Li5Fe2Ni5O12 [C2, no. 5] by PBE+U → unit cell volume (Z = 2) 428.6 Å³
Pt2ZnSi2 [C2/m, no. 12] by vdW-DF2 → unit-cell volume 180.0 Å³, number of formula units Z 2, volume per atom 18.00 Å³
HgPO3Cl [P2_1, no. 4] by r2SCAN+rVV10 → unit cell volume 203.6 Å³, number of atoms in the cell 12, volume per atom 16.97 Å³
NbSbO4 [Cc, no. 9] by r2SCAN+rVV10 → unit cell volume 324.2 Å³, number of formula units Z 4